DFT results

[DFT-r2SCAN] thiospinel Co2MnS4: F_vib including zero-point energy at 50 K = 50 meV atom⁻¹, F_vib including zero-point energy at 100 K = 48 meV atom⁻¹, F_vib including zero-point energy at 200 K = 38 meV atom⁻¹, F_vib including zero-point energy at 298 K = 19 meV atom⁻¹, F_vib including zero-point energy at 600 K = -79 meV atom⁻¹, F_vib including zero-point energy at 1000 K = -266 meV atom⁻¹
[r2SCAN+U] vanadium oxide VO2 [P-1]: F_vib including zero-point energy at 50 K = 75 meV atom⁻¹, F_vib including zero-point energy at 100 K = 74 meV atom⁻¹, F_vib including zero-point energy at 200 K = 67 meV atom⁻¹, F_vib including zero-point energy at 298 K = 54 meV atom⁻¹, F_vib including zero-point energy at 600 K = -21 meV atom⁻¹, F_vib including zero-point energy at 1000 K = -176 meV atom⁻¹
[r2SCAN+U] barium manganese oxide BaMn2O3 [Immm]: F_vib including zero-point energy at 50 K = 46 meV atom⁻¹, F_vib including zero-point energy at 100 K = 44 meV atom⁻¹, F_vib including zero-point energy at 200 K = 31 meV atom⁻¹, F_vib including zero-point energy at 298 K = 8 meV atom⁻¹, F_vib including zero-point energy at 600 K = -101 meV atom⁻¹, F_vib including zero-point energy at 1000 K = -304 meV atom⁻¹
[r2SCAN+rVV10] silver iron tin selenide Ag2FeSnSe4 [Pmn21]: F_vib including zero-point energy at 50 K = 22 meV atom⁻¹, F_vib including zero-point energy at 100 K = 15 meV atom⁻¹, F_vib including zero-point energy at 200 K = -13 meV atom⁻¹, F_vib including zero-point energy at 298 K = -52 meV atom⁻¹, F_vib including zero-point energy at 600 K = -216 meV atom⁻¹, F_vib including zero-point energy at 1000 K = -493 meV atom⁻¹
[r2SCAN+U] Nd2Co(SO4)2(TeO3)2 [P-1]: F_vib including zero-point energy at 50 K = 78 meV atom⁻¹, F_vib including zero-point energy at 100 K = 76 meV atom⁻¹, F_vib including zero-point energy at 200 K = 65 meV atom⁻¹, F_vib including zero-point energy at 298 K = 47 meV atom⁻¹, F_vib including zero-point energy at 600 K = -42 meV atom⁻¹, F_vib including zero-point energy at 1000 K = -212 meV atom⁻¹
[r2SCAN+rVV10] Ca2BiF [P21/c]: F_vib including zero-point energy at 50 K = 31 meV atom⁻¹, F_vib including zero-point energy at 100 K = 26 meV atom⁻¹, F_vib including zero-point energy at 200 K = 5 meV atom⁻¹, F_vib including zero-point energy at 298 K = -27 meV atom⁻¹, F_vib including zero-point energy at 600 K = -167 meV atom⁻¹, F_vib including zero-point energy at 1000 K = -412 meV atom⁻¹
[DFT-r2SCAN] lithium vanadium nitride Li7VN4 [P42/nmc]: F_vib including zero-point energy at 50 K = 84 meV atom⁻¹, F_vib including zero-point energy at 100 K = 84 meV atom⁻¹, F_vib including zero-point energy at 200 K = 80 meV atom⁻¹, F_vib including zero-point energy at 298 K = 70 meV atom⁻¹, F_vib including zero-point energy at 600 K = 7 meV atom⁻¹, F_vib including zero-point energy at 1000 K = -129 meV atom⁻¹
[DFT-r2SCAN] cubic HgF2: F_vib including zero-point energy at 50 K = 33 meV atom⁻¹, F_vib including zero-point energy at 100 K = 29 meV atom⁻¹, F_vib including zero-point energy at 200 K = 9 meV atom⁻¹, F_vib including zero-point energy at 298 K = -21 meV atom⁻¹, F_vib including zero-point energy at 600 K = -155 meV atom⁻¹, F_vib including zero-point energy at 1000 K = -392 meV atom⁻¹
[DFT-r2SCAN] Ag5(PO4)Te [P4/nmm]: F_vib including zero-point energy at 50 K = 50 meV atom⁻¹, F_vib including zero-point energy at 100 K = 44 meV atom⁻¹, F_vib including zero-point energy at 200 K = 22 meV atom⁻¹, F_vib including zero-point energy at 298 K = -9 meV atom⁻¹, F_vib including zero-point energy at 600 K = -143 meV atom⁻¹, F_vib including zero-point energy at 1000 K = -376 meV atom⁻¹
[DFT-r2SCAN] chromium boride Cr3B2 [P4/mbm]: F_vib including zero-point energy at 50 K = 75 meV atom⁻¹, F_vib including zero-point energy at 100 K = 74 meV atom⁻¹, F_vib including zero-point energy at 200 K = 69 meV atom⁻¹, F_vib including zero-point energy at 298 K = 57 meV atom⁻¹, F_vib including zero-point energy at 600 K = -14 meV atom⁻¹, F_vib including zero-point energy at 1000 K = -163 meV atom⁻¹
[DFT-r2SCAN] KYP4O12 [C2/c]: F_vib including zero-point energy at 50 K = 95 meV atom⁻¹, F_vib including zero-point energy at 100 K = 93 meV atom⁻¹, F_vib including zero-point energy at 200 K = 85 meV atom⁻¹, F_vib including zero-point energy at 298 K = 70 meV atom⁻¹, F_vib including zero-point energy at 600 K = -5 meV atom⁻¹, F_vib including zero-point energy at 1000 K = -156 meV atom⁻¹
[DFT-r2SCAN] zirconium ruthenium platinum antimonide Zr2RuPtSb2 [I-42d]: F_vib including zero-point energy at 50 K = 29 meV atom⁻¹, F_vib including zero-point energy at 100 K = 26 meV atom⁻¹, F_vib including zero-point energy at 200 K = 7 meV atom⁻¹, F_vib including zero-point energy at 298 K = -22 meV atom⁻¹, F_vib including zero-point energy at 600 K = -157 meV atom⁻¹, F_vib including zero-point energy at 1000 K = -395 meV atom⁻¹